CdMg2Se4Zn [Cm]; HSE06 hybrid DFT; conventional cell volume: 419.2 Å³; number of formula units Z: 2; volume per atom: 26.20 Å³